Simulation summary

crystal  space group  method  result
Bi₂In₄Mg  #65  r²SCAN+rVV10  unscreened intraband plasma energy 7.23 eV; lowest bare plasma energy over all polarisations 6.86 eV; lowest plasmon frequency 11.14 eV; localised surface plasmon Q factor (−ε_1/ε_2) for 633 nm light 1.1; solar energy absorption of an opaque layer 21 %; T_vis of a 10 nm film 21 %
RuFe₄Sc  #216  r²SCAN  unscreened intraband plasma energy 2.79 eV; lowest plasmon frequency 9.41 eV; localised surface plasmon Q factor (−ε_1/ε_2) for 633 nm light 0.20; solar energy absorption of an opaque layer 39 %; T_vis of a 10 nm film 19 %; mean ε2 over 800–2500 nm (interband only, no Drude term) 47
AlBC  #187  r²SCAN  unscreened intraband plasma energy 3.43 eV; lowest bare plasma energy over all polarisations 3.30 eV; solar energy absorption of an opaque layer 49 %; T_vis of a 10 nm film 17 %
Y₂BC₂  #139  r²SCAN  unscreened intraband plasma energy 3.99 eV; lowest bare plasma energy over all polarisations 2.84 eV; lowest plasmon frequency 12.73 eV; solar energy absorption of an opaque layer 60 %; T_vis of a 10 nm film 47 %; width of the energy range where the principal components of Re ε differ in sign 0.00 eV
TlTh  #57  r²SCAN  unscreened intraband plasma energy 1.89 eV; lowest bare plasma energy over all polarisations 1.32 eV; lowest plasmon frequency 12.31 eV; localised surface plasmon Q factor (−ε_1/ε_2) for 633 nm light 0.24; solar energy absorption of an opaque layer 39 %; T_vis of a 10 nm film 21 %
Ir₄RuTi₅  #123  r²SCAN  unscreened intraband plasma energy 5.36 eV; lowest bare plasma energy over all polarisations 3.88 eV; lowest plasmon frequency 11.51 eV; solar energy absorption of an opaque layer 43 %; T_vis of a 10 nm film 20 %; width of the energy range where the principal components of Re ε differ in sign 0.00 eV
Au₃Ni  #123  r²SCAN  unscreened intraband plasma energy 3.52 eV; lowest bare plasma energy over all polarisations 3.10 eV; localised surface plasmon Q factor (−ε_1/ε_2) for 633 nm light 0.70; solar energy absorption of an opaque layer 29 %; T_vis of a 10 nm film 28 %; width of the energy range where the principal components of Re ε differ in sign 0.00 eV
AlPt₉La₂  #65  r²SCAN  unscreened intraband plasma energy 3.57 eV; lowest bare plasma energy over all polarisations 3.36 eV; localised surface plasmon Q factor (−ε_1/ε_2) for 633 nm light 0.18; solar energy absorption of an opaque layer 38 %; T_vis of a 10 nm film 19 %; width of the energy range where the principal components of Re ε differ in sign 0.00 eV